{"compound": "Na4NiF6", "space_group": "R-3c", "method": "r²SCAN+U", "conduction-band effective mass parallel to the ab plane [mₑ]": 26, "electron effective mass along [001] [mₑ]": 18}
{"compound": "TlHgCoCl5", "space_group": "C2/c", "method": "r²SCAN+U+rVV10", "m_e* at 2° from c [mₑ]": 0.99, "electron effective mass along b [mₑ]": 3.2, "effective electron mass at 2° to the a* axis [mₑ]": 7.6}
{"compound": "Zr4ON3F5", "space_group": "P21/c", "method": "r2SCAN", "electron effective mass along b [mₑ]": 0.81, "electron effective mass along a direction 3° from the reciprocal axis c* [mₑ]": 0.96, "m_e* (3° from [100]) [mₑ]": 2.9}
{"compound": "ZnPdF4", "space_group": "I-4", "method": "r2SCAN", "conduction-band effective mass parallel to the ab plane [mₑ]": 1.6, "electron effective mass along [001] [mₑ]": 7.1}
{"compound": "AgF", "space_group": "P-6m2", "method": "r2SCAN", "conduction-band effective mass parallel to the ab plane [mₑ]": 0.40, "electron effective mass along [001] [mₑ]": 0.39}
{"compound": "Y6BiO12", "space_group": "R-3", "method": "r2SCAN", "conduction-band effective mass parallel to the ab plane [mₑ]": 6.7, "electron effective mass along [001] [mₑ]": 11}
{"compound": "borcarite Ca4Mg[B4O6(OH)6](CO3)2", "method": "r²SCAN+rVV10", "electron effective mass along b [mₑ]": 1.3, "m_e* at 2° from c [mₑ]": 1.3, "effective electron mass at 2° to the a* axis [mₑ]": 8.2}
{"compound": "V2(PO4)3", "space_group": "P-1", "method": "r²SCAN+U", "effective mass of electrons at an angle of 10° to [1−10] [mₑ]": 5.8, "effective mass of electrons at an angle of 6° to [111] [mₑ]": 9.7, "effective mass of electrons at an angle of 21° to [10−1] [mₑ]": 17}
{"compound": "Mg2FeO2(BO3) ludwigite", "method": "r²SCAN+U", "electron effective mass along [001] [mₑ]": 0.87, "electron m* (∥ a) [mₑ]": 37}
{"compound": "ZnSbI", "space_group": "Cmcm", "method": "r²SCAN+rVV10", "electron effective mass along [001] [mₑ]": 0.11, "electron effective mass along b [mₑ]": 0.39, "electron m* (∥ a) [mₑ]": 0.47}
{"compound": "LiYF4", "space_group": "I41/a", "method": "r2SCAN", "conduction-band effective mass parallel to the ab plane [mₑ]": 16, "electron effective mass along [001] [mₑ]": 23}
{"compound": "CH6N6O", "space_group": "P21/c", "method": "r²SCAN+rVV10", "electron effective mass along b [mₑ]": 2.8, "electron effective mass along [001] [mₑ]": 16}
{"compound": "CdGa4As4S", "space_group": "R3m", "method": "r2SCAN", "conduction-band effective mass parallel to the ab plane [mₑ]": 0.062, "electron effective mass along [001] [mₑ]": 0.078}
{"compound": "RbInCl2F2", "space_group": "P4/mmm", "method": "r²SCAN+rVV10", "conduction-band effective mass parallel to the ab plane [mₑ]": 0.54, "electron effective mass along [001] [mₑ]": 0.29}
{"compound": "NaAc5S8", "space_group": "I-4", "method": "r²SCAN+rVV10", "conduction-band effective mass parallel to the ab plane [mₑ]": 0.60, "electron effective mass along [001] [mₑ]": 1.1}
{"compound": "Tl2RuBr2F4", "space_group": "P-1", "method": "r2SCAN", "m_e* along [101] [mₑ]": 4.6}
{"compound": "Na2AcNpCl8", "space_group": "P2/m", "method": "r²SCAN+rVV10", "m_e* at 3° from c [mₑ]": 5.5, "effective electron mass at 3° to the a* axis [mₑ]": 27}
{"compound": "In5Cl4F3", "space_group": "C2/m", "method": "r²SCAN+rVV10", "electron effective mass along b [mₑ]": 0.45, "m_e* (3° from [100]) [mₑ]": 0.55, "electron effective mass along a direction 3° from the reciprocal axis c* [mₑ]": 0.64}
{"compound": "EuTiSiO5", "space_group": "C2/c", "method": "r2SCAN", "m_e* at 3° from c [mₑ]": 1.7, "electron effective mass along b [mₑ]": 7.0, "effective electron mass at 3° to the a* axis [mₑ]": 11}
{"compound": "HgNiF6", "space_group": "R-3", "method": "r²SCAN+U", "conduction-band effective mass parallel to the ab plane [mₑ]": 4.1, "electron effective mass along [001] [mₑ]": 2.4}
{"compound": "C13H13AgN4O3S", "space_group": "P-1", "method": "r²SCAN+rVV10", "effective mass of electrons at an angle of 14° to [111] [mₑ]": 2.8, "effective mass of electrons at an angle of 11° to [1−10] [mₑ]": 15, "effective mass of electrons at an angle of 7° to [11−1] [mₑ]": 24}
{"compound": "KIrAsO6", "space_group": "P312", "method": "r2SCAN", "conduction-band effective mass parallel to the ab plane [mₑ]": 1.2, "electron effective mass along [001] [mₑ]": 13}
{"compound": "KCoAsO4", "space_group": "R-3", "method": "r²SCAN+U", "conduction-band effective mass parallel to the ab plane [mₑ]": 0.43, "electron effective mass along [001] [mₑ]": 0.59}
{"compound": "Cs2RbNdF6", "space_group": "P21/c", "method": "r2SCAN", "electron effective mass along a direction 7° from the reciprocal axis c* [mₑ]": 0.49, "electron effective mass along b [mₑ]": 0.50, "m_e* (7° from [100]) [mₑ]": 0.51}
{"compound": "Eu2Be2GeO7", "space_group": "P-421m", "method": "r2SCAN", "conduction-band effective mass parallel to the ab plane [mₑ]": 33}
{"compound": "inverse spinel NiIn2S4", "space_group": "Imma", "method": "r2SCAN", "electron m* (∥ a) [mₑ]": 0.31, "electron effective mass along [001] [mₑ]": 0.37, "electron effective mass along b [mₑ]": 0.38}
{"compound": "Na3BaSr2Sb3", "space_group": "Amm2", "method": "r²SCAN+rVV10", "electron m* (∥ a) [mₑ]": 0.15, "electron effective mass along [001] [mₑ]": 0.93, "electron effective mass along b [mₑ]": 1.2}
{"compound": "cuspidine-type Pr4Ga2O9", "method": "r2SCAN", "effective electron mass at 4° to the a* axis [mₑ]": 0.50, "m_e* perpendicular to that axis [mₑ]": 0.51}
{"compound": "KGaW2O8", "space_group": "P-3m1", "method": "r2SCAN", "conduction-band effective mass parallel to the ab plane [mₑ]": 2.4, "electron effective mass along [001] [mₑ]": 22}
{"compound": "C6H8N2O3S", "space_group": "P21/c", "method": "r²SCAN+rVV10", "electron m* (∥ a) [mₑ]": 1.1, "electron effective mass along b [mₑ]": 29}
{"compound": "LiRh(SO4)2", "space_group": "C2/m", "method": "r2SCAN", "electron effective mass along b [mₑ]": 0.70, "effective mass of electrons at an angle of 2° to [101] [mₑ]": 8.5, "effective mass of electrons at an angle of 13° to [10−1] [mₑ]": 13}
{"compound": "AgBrCl2", "space_group": "R-3m", "method": "r²SCAN+rVV10", "conduction-band effective mass parallel to the ab plane [mₑ]": 1.0, "electron effective mass along [001] [mₑ]": 0.21}